| compound | theory | remark | refractive index at 633 nm |
|---|---|---|---|
| Si-H-C-N glass (17 at.% H, 15 at.% C and 11 at.% N, balance Si, 2.375 g/cm3) | r²SCAN with HSE06's shift | a learned potential made the glass; this method failed a lab check: refractive index | 3.257 |
| Sn0.52In0.48Ox glass | r²SCAN with HSE06's shift | a learned potential made the glass | 2.105 |
| amorphous In76Ge24 oxide | r²SCAN with HSE06's shift | a learned potential made the glass | 2.050 |
| amorphous In30Sn27Ge26Zn17 oxide | r²SCAN with HSE06's shift | a learned potential made the glass | 1.994 |
| Zn0.53Sn0.47Ox glass | r²SCAN with HSE06's shift | a learned potential made the glass | 2.074 |
| Si0.75O0.09H0.16 glass (2.196 g/cm3) | r²SCAN with HSE06's shift | a learned potential made the glass; this method failed a lab check: refractive index | 3.602 |
| Zn0.8In0.15Ga0.05Ox glass | r²SCAN with HSE06's shift | a learned potential made the glass | 2.125 |
| Si–C–N glass (74 at.% Si, 6 at.% C and 20 at.% N, 2.203 g/cm3) | r²SCAN with HSE06's shift | a learned potential made the glass; this method failed a lab check: refractive index | 3.552 |
| Si-H glass (36 at.% H, balance Si, 2.053 g/cm3) | r²SCAN with HSE06's shift | a learned potential made the glass; this method failed a lab check: refractive index | 3.479 |
| Si-H glass (7 at.% H, balance Si, 2.326 g/cm3) | r²SCAN with HSE06's shift | a learned potential made the glass; this method failed a lab check: refractive index | 4.132 |
| InGaOx glass (In:Ga = 55:45) | r²SCAN with HSE06's shift | a learned potential made the glass | 2.051 |